formula, space group, functional, remark, net magnetic moment [μB/formula unit]
CuMnV₂Se₇, C2, DFT-PBEsol, another spin order may be lower, 4.24